Simulation summary

compound; symmetry; method; remark; result
AgIn4Sr; Cmcm; r2SCAN+rVV10; -; total magnetic moment 0.00 μB/formula unit
MoPb27Sn8Te36; Pmm2; r2SCAN+rVV10; the magnetic order is undecided; total magnetic moment 3.99 μB per formula unit